First-principles data

Compound & Symmetry & Case & Method & Remark & Result & measured \\
\hline
MgAl2O4 & Cmcm & +1.5% uniaxial strain along [100] & PBEsol & - & lowest optical-branch frequency at the BZ center (negative for an imaginary mode) 105.8 cm^-1; ⟨ε$_∞$⟩ 3.349; isotropically averaged refractive index n(λ → ∞) 1.830 & unstrained MgAl2O4 (Fd-3m): electronic permittivity = 3 (square of refractive index); unstrained MgAl2O4 (spinel, Fd-3m): refractive index = 1.72 (visible light) \\
Pd$_5$Mo & Cmmm & - & r2SCAN & - & theoretical E$_g$ 0.0 eV & - \\
Rb$_2$Te$_2$O$_7$ & Pbam & - & r2SCAN & - & nearest-neighbour Te–O distance 1.82 Å; nearest-neighbour Rb–O distance 2.90 Å & - \\
Ba2Pt6GaAl & R-3m & - & r2SCAN & - & density of states at the Fermi energy including spin-orbit interaction 0.18 per eV per atom & - \\
MgSrGe$_2$O$_6$ & C2/c & hole transport & HSE06 with spin–orbit coupling & The holes are so heavy that they may hop rather than move in bands, which the calculation assumes & S (600 K, doping 1e+18 cm⁻³) 818 μV/K; S (600 K, doping 1e+19 cm⁻³) 619 μV/K; S (600 K, doping 1e+20 cm⁻³) 421 μV/K; S (600 K, doping 1e+21 cm⁻³) 221 μV/K & - \\
Cu$_3$Au$_4$Pt & Pmmm & - & PET-OMat-S (machine-learned potential) & - & K$_0$ 147 GPa & - \\
strontium vanadate fluorapatite (V$_3$Sr$_5$O$_{12}$F) & - & - & r2SCAN with spin–orbit coupling & - & spin-splitting energy ΔE (VB) 0.00 meV; VB spin-splitting coefficient α 0.00 eV Å; conduction band spin-splitting energy 0.00 meV; coefficient α of the linear-in-k spin splitting in the conduction band 0.00 eV Å & - \\
NaCaSiO$_4$H & P2$_1$ & - & HSE06 & - & theoretical direct gap E$_g$^dir 6.29 eV; theoretical E$_g$ (with SOC) 6.29 eV & - \\
Ti2CrAl & P4/mmm & - & r2SCAN & - & nearest-neighbour Ti–Cr distance 2.62 Å; nearest-neighbour Ti–Al distance 2.78 Å & - \\
luberoite (Pt$_5$Se$_4$) & - & - & HSE06 & - & DOS near E$_F$ (about ±0.4 eV) 0.247 states/eV per atom & - \\
InAgS$_2$ & R$\bar{3}$m & - & r2SCAN & - & barycentre of the filled part of the S 3p band referenced to the valence band edge E$_v$ -2.90 eV & - \\
SrTiO$_3$ (100) (Pm$\bar{3}$m) grown on BaSrTi$_2$O$_6$ (110) (I4mm) [perovskite (100)] & - & - & r2SCAN+rVV10 with HSE06 band edges & - & valence band offset ΔE$_v$ (positive if lower in the substrate) -0.0240 eV; conduction band offset ΔE$_c$ (positive if lower in the substrate) 0.00625 eV & - \\